First-principles data

With DFT-r2SCAN, we obtain for the Al4Ti2Y (101) surface (I4/mmm, no. 139) (2 Al termination above Ti) an outward shift δz of outer Al atoms with respect to mid-slab of -0.10 Å. Calculations on the BaCoF5 (100) surface (P212121, no. 19) (F termination above F (out of CoF), Ba, Co (out of CoF) and F) with r2SCAN+U yield an outward shift δz of outer F atoms with respect to mid-slab of 0.20 Å. With r2SCAN+rVV10, we obtain for the BaPdS2 (010) surface (Cmcm, no. 63) (Ba termination above 2 S) an outward shift δz of outer Ba atoms with respect to mid-slab of -0.18 Å. With DFT-r2SCAN, we obtain for the (102) surface of Ca3MgO4 (Pmmm) (ending in Ca3MgO4 over Ca3MgO4) an outward shift δz of outer Ca atoms with respect to mid-slab of 0.03 Å and an outward shift δz of outer Mg atoms with respect to mid-slab of -0.27 Å. With DFT-r2SCAN, we obtain for the Al2Au3Sr (101) surface (Pnma, no. 62) (2 Au termination above Sr and 2 Al) an outward shift δz of outer Au atoms with respect to mid-slab of -0.15 Å. Calculations on the O4TaZr (001) surface (P21/c, no. 14) (O termination above O and ZrTa) with DFT-r2SCAN yield an outward shift δz of outer O atoms with respect to mid-slab of -0.21 Å. With DFT-r2SCAN, we obtain for the (10-10) surface of Zr2SnC MAX phase (P63/mmc) (ending in Sn (out of Zr2Sn) over 2 Zr (out of Zr2Sn) and 2 C) an outward shift δz of outer Sn atoms with respect to mid-slab of 0.01 Å. Calculations on the KPt2S3 (0001) surface (R-3m, no. 166) (K termination above 3 S) with DFT-r2SCAN yield an outward shift δz of outer K atoms with respect to mid-slab of -0.21 Å. Calculations on the (010) surface of brannerite-type CuV2O6 (C2/m) (ending in half a plane of CuV2O6 over CuV2O6) with DFT-r2SCAN yield an outward shift δz of outer V atoms with respect to mid-slab of -0.16 Å and an outward shift δz of outer Cu atoms with respect to mid-slab of -0.12 Å. Calculations on the CRh3Sc (110) surface (Pm-3m, no. 221) (a half-occupied layer of Rh termination above ScRhC) with DFT-r2SCAN yield an outward shift δz of outer Rh atoms with respect to mid-slab of -0.21 Å. Calculations on the DyZn2 (011) surface (Imma, no. 74) (DyZn termination above Zn) with DFT-r2SCAN yield an outward shift δz of outer Dy atoms with respect to mid-slab of -0.04 Å and an outward shift δz of outer Zn atoms with respect to mid-slab of -0.23 Å. With DFT-r2SCAN, we obtain for the Ga9Pt2Y3 (123) surface (Immm, no. 71) (2 Ga termination above Ga) an outward shift δz of outer Ga atoms with respect to mid-slab of 0.01 Å.